We ran DFT (r2SCAN) on the (3 0 1) Nb₂CuSi₂ surface (space group P4/mbm, No. 127) and found that its surface energy is 1.88 J/m2.
When Zr4Si3Ge5 (space group Cm) is calculated with BEEF-vdW, the volume is 17.9 Å³/atom.
When CaCrO4 (space group I41/a) is calculated with DFT (r2SCAN), the mean electron effective mass is 2.60 m_e.
When K₄CdZnGe₂ (space group C2/m, No. 12) is calculated with DFT (r2SCAN), the hole mass (along b) is 0.72 m_e, the hole mass (at 2° from the normal to the ab plane) is 0.85 m_e and the hole mass (at 2° from a) is 2.5 m_e.
When YPd₄Ge (space group Pmma, No. 51) is calculated with DFT (r2SCAN), the formation energy is -0.69 eV/atom.
When YGaAl3N5 (space group Imm2) (+0.5% biaxial strain in the (100) plane) is calculated with DFT (PBEsol), the static dielectric constant is 10.8.
When Ta₄SiSe₈ (space group F4̄3m, No. 216) is calculated with DFT (r2SCAN), the states at the Fermi level is 0.64 per eV per atom.
We ran r²SCAN+rVV10 with HSE06 band edges on the cubic NaBr(100)/orthorhombic KAuO₂(010) interface and found that its valence offset (film less substrate) is -2.66 eV and its conduction offset (film less substrate) is -0.227 eV.